Computed values

compound; space group; method; remark; harmonic average of the effective mass of holes over crystal directions [m0]
Zr3Se3S2Te; P1; rVV10; doubtful: the gap is so narrow that the bands may be inverted; 0.336
BaSr2SiO5; Fmmm; r2SCAN+D3(BJ); doubtful; 1.088